PET-MAD-S 1.6+D3(BJ) (machine-learned potential) gives SnTeSe4 (C2/m) a unit cell volume of 321.1 Å³, a number of formula units Z of 2 and a volume per atom of 26.76 Å³.